Calculated properties

orthorhombic C12H17N4O6P (Pmn21) was studied in r2SCAN+rVV10, where its number of 2p electrons per oxygen atom in filled states equals 4.9, its centroid of the occupied O 2p PDOS (E_VBM = 0) equals -2.38 eV, its number of 2p electrons per nitrogen atom in filled states equals 3.8 and its centroid of the occupied N 2p PDOS (E_VBM = 0) equals -5.45 eV. Within r2SCAN+U, monoclinic BaLuFe4O7 (P21) is found to have a number of 3d electrons per iron atom in filled states of 6.1, a centroid of the occupied Fe 3d PDOS (E_VBM = 0) of -4.26 eV, a number of 2p electrons per oxygen atom in filled states of 5.2 and a centroid of the occupied O 2p PDOS (E_VBM = 0) of -3.96 eV. zircon scandium orthovanadate was studied in r2SCAN, where its number of 3d electrons per scandium atom in filled states equals 1.1, its centroid of the occupied Sc 3d PDOS (E_VBM = 0) equals -2.73 eV, its number of 3d electrons per vanadium atom in filled states equals 2.9, its centroid of the occupied V 3d PDOS (E_VBM = 0) equals -3.28 eV, its number of 2p electrons per oxygen atom in filled states equals 4.8 and its centroid of the occupied O 2p PDOS (E_VBM = 0) equals -2.21 eV. Within r2SCAN, monoclinic Sr2Ni2In3 (C2/m) is found to have a number of 3d electrons per nickel atom in filled states of 9.0, a normalized first moment of the occupied Ni 3d projected density of states about EF of -1.46 eV, a number of 5s electrons per indium atom in filled states of 1.3, a normalized first moment of the occupied In 5s projected density of states about EF of -5.68 eV, a number of 5p electrons per indium atom in filled states of 2.6 and a normalized first moment of the occupied In 5p projected density of states about EF of -2.49 eV. monoclinic Tl2SnTeSe (P21/m) was studied in r2SCAN+rVV10, where its number of 5s electrons per tellurium atom in filled states equals 1.8, its normalized first moment of the occupied Te 5s projected density of states about EF equals -11.81 eV, its number of 5p electrons per tellurium atom in filled states equals 4.3, its normalized first moment of the occupied Te 5p projected density of states about EF equals -3.14 eV, its number of 4p electrons per selenium atom in filled states equals 4.5 and its normalized first moment of the occupied Se 4p projected density of states about EF equals -3.38 eV. tetragonal La5Ag4Au (P4/mmm) was studied in r2SCAN, where its number of 5d electrons per gold atom in filled states equals 9.5 and its normalized first moment of the occupied Au 5d projected density of states about EF equals -4.88 eV. tetragonal Ta4Pt5Sn5 (I-4) was studied in r2SCAN, where its number of 5d electrons per tantalum atom in filled states equals 3.9, its centroid of the occupied Ta 5d PDOS (E_VBM = 0) equals -2.49 eV, its number of 5d electrons per platinum atom in filled states equals 8.8, its centroid of the occupied Pt 5d PDOS (E_VBM = 0) equals -4.23 eV, its number of 5s electrons per tin atom in filled states equals 1.4 and its centroid of the occupied Sn 5s PDOS (E_VBM = 0) equals -7.56 eV. monoclinic MnGa4O8 (C2/m) was studied in r2SCAN+U, where its number of 2p electrons per oxygen atom in filled states equals 4.9 and its centroid of the occupied O 2p PDOS (E_VBM = 0) equals -2.62 eV.